- Cr₃B₄ (Immm, #71): DFT (r2SCAN) Cr root mean square displacement (1D RMSD) at 298 K 0.054 Å, B root mean square displacement (1D RMSD) at 298 K 0.061 Å
- K₂PuSbTe₄ (P2/m, #10): hybrid DFT (HSE06) computed minimum direct band gap 1.64 eV
- CaZnCl4 (I41/a): DFT (r2SCAN) electron effective mass in the ab plane 0.47 m_e, effective electron mass in the c direction 0.71 m_e
- TaMo₃Se₇Te (P3m1, #156): rVV10 bulk modulus B0 48 GPa
- Ag₂Cu₃NiSn₂ (Pm, #6): DFT (r2SCAN) ⟨dNN⟩ (Ni site, 12-fold coordination) 2.760 Å
- SrRuTeO₆ (P312, #149), at T = 600 K: DFT (r2SCAN) lattice contribution to the thermal conductivity along a within one grain of size 100 nm 2.6 W/m·K, b-axis lattice thermal conductivity of a single 100 nm grain 2.6 W/m·K, c-axis lattice thermal conductivity of a single 100 nm grain 1.3 W/m·K
- BaZr₀.₅Si₀.₅(PO₄)₂ (C2/m, #12), randomly mixed alloy: DFT (r2SCAN) mixing energy 18.0 meV per atom, interaction parameter of mixing Ω_mix 0.863 eV per shared site, volumetric mass density 3.89 g/cm3, excess volume relative to Vegard's law 0.3 %
- zinc tin antimonide (I-42d, #122), -3% (110) biaxial strain: hybrid DFT (HSE06) computed energy gap 0.46 eV; vs experiment: unstrained ZnSnSb2 (chalcopyrite, I-42d): band gap = 0.4 eV
- K₃AcBi₂S₆ (C2/m, #12): r²SCAN+rVV10 K a-axis RMS displacement at 298 K 0.135 Å, RMS atomic displacement (K, b axis, 298 K) 0.135 Å, root mean square atomic displacement (K, ∥ c, 298 K) 0.122 Å, Bi a-axis RMS displacement at 298 K 0.109 Å, RMS atomic displacement (Bi, b axis, 298 K) 0.107 Å, root mean square atomic displacement (Bi, ∥ c, 298 K) 0.117 Å
- RbAl(SeO₃)(SeO₄) (R-3m, #166): r²SCAN shifted to the HSE06 gap no(589 nm) 1.72, index of refraction along c at a wavelength of 589 nm 1.64
- LaAgGa₃ (I4mm, #107): DFT (r2SCAN) small-sphere absorption in water over the 400–700 nm range 13 μm²/μm³, small-sphere absorption in water over the 700–1350 nm range 4.5 μm²/μm³
- SrCaGa₄O₈ (Imm2, #44): DFT (r2SCAN) high-frequency dielectric constant 3.27, ε0 − ε∞ 10.3, n 1.81, double refraction 0.053, R (below Eg) 0.083, electronic polarizability 19.4 Å³ per formula unit